First-principles data

Crystal  Symmetry  Theory  Vibrational free energy at 50 K [meV/atom]  Vibrational free energy at 100 K [meV/atom]  Vibrational free energy at 200 K [meV/atom]  Vibrational free energy at 298 K [meV/atom]  Vibrational free energy at 600 K [meV/atom]  Vibrational free energy at 1000 K [meV/atom]
YRhSi  Pnma  r²SCAN  35  32  15  -12  -137  -362
Sr3Cu2Fe2O5S2  I4/mmm  r²SCAN  45  42  27  2  -113  -323